formula  space group  system  theory  remark  result
Sc4Pd4Pt5  I4/m  -  DFT (r2SCAN)  -  formation energy -1.03 eV/atom
CaPtGa4  Cmcm  -  DFT (r2SCAN)  -  volume 18.4 Å³/atom
RbVWO6  P312  -  DFT (r2SCAN)  -  distance to the next valence band 0.34 eV
Ti5CuGa3  P63/mcm  -  DFT (r2SCAN)  -  shear modulus 77.3 GPa; Young's modulus 192 GPa; Poisson ratio 0.24; density 6.07 g/cm³; hydrostatic bulk modulus 124 GPa; universal anisotropy index 0.21
SrMg3Ag  P21/m  -  DFT (r2SCAN)  -  interband ε2 (0.5 eV) 104; interband ε2 (0.75 eV) 57; interband ε2 (1 eV) 35; interband ε2 (1.25 eV) 26; interband ε2 (1.5 eV) 18; interband ε2 (2 eV) 12
La2Ru3  Fdd2  -  DFT (r2SCAN)  -  nearest neighbours (Ru–Ru) 2.44 Å; nearest neighbours (La–Ru) 2.84 Å
a-La-Zr-Hf-O (cation ratio La:Zr:Hf = 80:13:7)  -  -  r2SCAN+rVV10  a learned potential made the glass  harmonic heat capacity (100 K) 0.171 J/(g K); harmonic heat capacity (150 K) 0.241 J/(g K); harmonic heat capacity (200 K) 0.288 J/(g K); harmonic heat capacity (250 K) 0.319 J/(g K); harmonic heat capacity (300 K) 0.339 J/(g K); harmonic heat capacity (400 K) 0.364 J/(g K)
Rb2Sr2US6  C2/m  -  r2SCAN+rVV10  -  quadrupole coupling size (Sr) 25.4 MHz; highest NQR line (Sr) 4.23 MHz; field gradient Vzz (U) 4.48 ×10²¹ V/m²; field gradient's asymmetry (U) 0.01
I-42m Ag2BaGeS4(001) on P42/mnm MgTa2O6(100)  -  -  r2SCAN+rVV10 with HSE06 band edges  -  valence offset (film less substrate) 2.57 eV; conduction offset (film less substrate) -0.248 eV
ordered Mg0.75Cd0.25Po  Pmn21  temperature: 300  Boltzmann equation in PET-MAD, on a structure that the potential relaxed and DFT didn't  -  mean lattice thermal conductivity at 300 K by the Boltzmann equation in a learned potential 3.90 W/(m K); lattice thermal conductivity in its best direction at 300 K by the Boltzmann equation in a learned potential 4.32 W/(m K); lattice thermal conductivity in its worst direction at 300 K by the Boltzmann equation in a learned potential 3.66 W/(m K); ratio of the best direction's lattice thermal conductivity to the worst's at 300 K by the Boltzmann equation in a learned potential 1.18; mean lattice thermal conductivity with one isotope of each element at 300 K by the Boltzmann equation in a learned potential 3.91 W/(m K); mean width of the phonons, as a share of their frequency, at 300 K by the Boltzmann equation in a learned potential 1.70 %
Lu2Ru2O7  Fd-3m  -  DFT (r2SCAN)  -  highest mode slope 4.8 cm-1/GPa; highest mode Gruneisen parameter 1.43; least Gruneisen parameter of modes from 50 cm-1 0.45; bulk modulus 216 GPa
Ra3Mn2O8  R-3m  -  r2SCAN+U shifted to the HSE06 gap  -  refractive index at long wavelengths 2.00; electronic permittivity 4.00; refractive index at 589 nm 2.06; birefringence at long wavelengths 0.030; birefringence at 589 nm 0.034; Abbe number 22
ordered MgSe0.5S0.5  R-3m  n-type carriers  HSE06 + spin-orbit coupling  -  Seebeck coefficient at 300 K (doping 1e+18 per cm³) -441 μV/K; Seebeck coefficient at 300 K (doping 1e+19 per cm³) -248 μV/K; Seebeck coefficient at 300 K (doping 1e+20 per cm³) -89 μV/K; Seebeck coefficient at 300 K (doping 1e+21 per cm³) -22 μV/K
SrCa2Rh  Cmcm  -  DFT (r2SCAN)  -  electrons per atom (filled shells, Rh 4d) 9.1; band centre from the Fermi level (filled shells, Rh 4d) -1.68 eV
F-43m ScPdSb(110) on Imma Zn2SnO4(100) [spinel (110)]  -  -  r2SCAN+rVV10 with HSE06 band edges  -  valence offset (film less substrate) 2.69 eV; conduction offset (film less substrate) 0.27 eV
Ba2LaNbO6  C2/m  -  DFT (r2SCAN)  -  electronic permittivity by r2SCAN 4.49
C6H4B2Cl6N2Se  C2/c  -  r2SCAN+rVV10  -  energy above hull 192 meV/atom; cohesive energy 4.65 eV/atom; density 2.10 g/cm³
Ag5TeS6  C2/m  -  DFT (r2SCAN)  -  field gradient Vzz (Te) 2.11 ×10²¹ V/m²; field gradient's asymmetry (Te) 0.21
Pd8SbP2  C2/m  -  DFT-PBEsol  without LO-TO splitting  highest zone-center phonon frequency 363 cm-1
AlAsSiS  P3m1  two-dimensional structure, 1-layer  PET-MAD-S 1.6+D3(BJ) (machine-learned potential)  -  formation energy -0.54 eV/atom
LiAg2PS4  I-42m  -  DFT (r2SCAN)  -  calculated band gap 2.01 eV
LaNb2Ru3  P4/mmm  -  BEEF-vdW  -  density of states within about 0.4 eV of the Fermi level 0.747 states/eV per atom
Cd4Zn2SeS3Te2  C2  -  hybrid DFT (HSE06)  -  calculated band gap 1.41 eV
RuRh  P-3m1  -  DFT (r2SCAN)  -  unscreened plasma energy of free electrons 7.53 eV; least unscreened plasma energy over polarisations 6.36 eV; lowest plasmon 10.03 eV; plasmonic quality −ε1/ε2 at 633 nm 0.16; sunlight absorbed by an opaque piece 25 %; daylight through a 10 nm film 7 %